Calculations on NaGa2(N3)N2 in Cmc21 with HSE06 hybrid DFT yield a calculated direct gap Eg^dir of 3.23 eV.